Simulation summary

| Crystal | Symmetry | Method | k at 193 nm | n∞ (orientational average) |
|---|---|---|---|---|
| NaHSe | Ama2 | N12 | 1.279 | 1.788 |